DFT results

When tetragonal Cr$_{2}$GeO$_{6}$ (P4$_{2}$/mnm) is calculated with DFT-r2SCAN, the total spin moment is 4.00 μB/formula unit.

When rhombohedral CCoO$_{3}$ (R-3c) is calculated with DFT-r2SCAN, the total spin moment is 0.00 μB/formula unit.